* CuSn2As3 in Cc, monoclinic: r2SCAN+rVV10 heat capacity C_v at 50 K 52.2 J/(mol K), heat capacity C_v at 100 K 100.2 J/(mol K), heat capacity C_v at 200 K 133.2 J/(mol K), heat capacity C_v at 298 K 141.6 J/(mol K), heat capacity C_v at 600 K 147.6 J/(mol K), heat capacity C_v at 1000 K 148.8 J/(mol K)